Computed values

[PBEsol] MgZnO2 in P-6m2, +1% uniaxial strain along [1-100]: lowest optical phonon at the zone centre (negative if imaginary) = 194.8 cm⁻¹
[PET-OMAD-S (machine-learned potential)] VWCO in No. 156: lowest optical phonon at the zone centre (negative if imaginary) = 66.35 cm⁻¹
[PBEsol] OsSe2 in P42/mnm: lowest optical phonon at the zone centre (negative if imaginary) = -40.64 cm⁻¹
[PBEsol] half-Heusler HfNiSn in No. 216, P = 12 GPa: lowest optical phonon at the zone centre (negative if imaginary) = 195.6 cm⁻¹, mean lattice thermal conductivity at 300 K = 26.50 W/(m K), mean lattice thermal conductivity at 300 K with a single isotope of each element = 27.50 W/(m K); vs expt.: HfNiSn (MgAgAs type, F-43m) at ambient pressure: thermal conductivity = 7 W/(m K) (298 K, approximate value)
[EAM (force field)] Ta2CuAl in No. 123 (remark: doubtful: it relaxed to a cell whose proportions differ from the given one's by over 8%): lowest optical phonon at the zone centre (negative if imaginary) = 73.75 cm⁻¹
[PET-OMat-S+D3(BJ) (machine-learned potential)] AuScBr4 in C2/m: lowest optical phonon at the zone centre (negative if imaginary) = -42.55 cm⁻¹
[PBE] CsCl-type ScRu, (001) in-plane biaxial strain of +1%: lowest optical phonon at the zone centre (negative if imaginary) = 203.1 cm⁻¹
[PBEsol] AgBiS2 in No. 166: lowest optical phonon at the zone centre (negative if imaginary) = 69.53 cm⁻¹